r²SCAN+D3(BJ) predicts that chalcopyrite AgInSe2 (space group I-42d) has a cell volume V of 441.6 Å³, a number of formula units Z of 4 and a volume per atom of 27.60 Å³.
PET-OMAD-S (machine-learned potential) predicts that Y₂GaP₃ (space group P-6m2) has a cell volume (Z = 1) of 123.3 Å³.
LDA predicts that galena (lead sulfide) (space group Fm-3m) has a unit cell volume (Z = 4) of 199.6 Å³.
r²SCAN+rVV10 gives Y3S2F2 (space group R-3m) a unit-cell volume (hexagonal axes) of 373.6 Å³ and a number of atoms in the cell of 21.
MACE-MPA-0+D3(BJ) (machine-learned potential) predicts that TaVNb₂O₁₀ (space group Cm) has a volume of the unit cell of 383.4 Å³ and a number of atoms in the cell of 28.
r²SCAN predicts that anatase hafnium oxide has a cell volume of 165.8 Å³ and a number of formula units Z of 4.
LDA predicts that orthorhombic SiS2 (space group Ibam) has a unit cell volume of 273.8 Å³ and a number of formula units Z of 4.
r²SCAN+rVV10 predicts that Al₃SbSeS₂ (space group Cm) has a cell volume of 305.6 Å³ and a number of formula units Z of 2.
r²SCAN+rVV10 gives Cr7C3 (space group Pnma) a unit cell volume (Z = 4) of 370.0 Å³ and a volume per atom of 9.250 Å³.
r²SCAN predicts that AgBTe₂ (space group I-42d) has a cell volume V (Z = 4) of 388.5 Å³.
SG4 predicts that ZrNbCSi (space group P-3m1) has a unit cell volume of 117.0 Å³ and a number of atoms in the cell of 8.
GGA-PBEsol gives CdOsH₆ (space group R-3) a unit cell volume (hexagonal axes) of 182.9 Å³ and a number of formula units Z of 3.
SevenNet-0 (machine-learned potential) gives CoCu (space group P63/mmc) a cell volume V of 45.72 Å³ and a number of formula units Z of 2.
r²SCAN gives KH₃CO (space group P2₁/m) a unit cell volume of 132.6 Å³ and a number of formula units Z of 2.
r²SCAN predicts that SrGa2O4 (space group Pnma) has a unit cell volume (28 atoms) of 308.6 Å³.
MACE-MPA-0 (machine-learned potential) predicts that CrPd₈ (space group I4/mmm) has a conventional cell volume (18 atoms) of 274.6 Å³.
GGA-PBEsol predicts that Cd₂MgHgS₂Se₂ (space group Pm) has a unit cell volume of 208.7 Å³ and a number of formula units Z of 1.
LDA predicts that rock-salt lead selenide has a conventional cell volume (Z = 4) of 221.4 Å³.
GGA-PBE predicts that wurtzite indium antimonide has a conventional cell volume (Z = 2) of 146.2 Å³.
PET-MAD-S 1.6 (machine-learned potential) gives ordered TiGe₀.₅Si₁.₅ (space group C2) a volume of the unit cell of 172.0 Å³, a number of atoms in the cell of 12 and a volume per atom of 14.33 Å³.
GGA-PBEsol gives Fe5Ga2Ge (space group I4/mmm) a cell volume of 179.8 Å³ and a number of atoms in the cell of 16.
GGA-PBEsol predicts that HfSi2O6 (space group C222) has a unit cell volume of 304.9 Å³ and a number of atoms in the cell of 18.
GGA-PBEsol predicts that TiVAs (space group P4/nmm) has a volume of the unit cell (6 atoms) of 92.22 Å³ and a volume per atom of 15.37 Å³.
GGA-PBEsol gives Ta₅V₂C₆Si (space group R3m) a volume of the unit cell (hexagonal axes, 42 atoms) of 471.0 Å³.